Calculated properties

We ran DFT (r2SCAN) on ordered In0.75Ga0.25As [Pm-3m] and found that its unit cell volume (8 atoms) is 176.4 Å³ and its volume per atom is 22.06 Å³.
When CaZnGa2Al [F222] is calculated with DFT (r2SCAN), the unit cell volume is 381.5 Å³ and the number of formula units Z is 4.
When NbW [R-3m] is calculated with DFT (PBE), the unit cell volume (hexagonal axes) is 105.0 Å³ and the number of atoms in the cell is 6.
We ran DFT (r2SCAN) on Mn2ErSi2 [I4/mmm] and found that its unit cell volume (10 atoms) is 154.9 Å³.
When calcium difluoride (CaF2) [Fddd] is calculated with DFT (PBE), the unit cell volume (Z = 8) is 339.6 Å³.
When MnP-type palladium monosilicide is calculated with PET-OMAD-S (machine-learned potential), the unit cell volume is 116.2 Å³, the number of formula units Z is 4 and the volume per atom is 14.53 Å³.
We ran SevenNet-l3i5 (machine-learned potential) on Rh3Ir5 [P4/mmm] and found that its unit cell volume (Z = 1) is 115.8 Å³.
We ran hybrid DFT (HSE06) on Cd2MgS3 [Cc] and found that its unit cell volume (24 atoms) is 588.3 Å³.